Computed values

Within r2SCAN+rVV10, Pr4N2Te3 in Pnma (remark: 4f levels left out) is found to have a ΔE_hull of 0.0 meV atom⁻¹, a theoretical density of 6.45 g/cc and a formation energy with SOC of -1.748 eV atom⁻¹.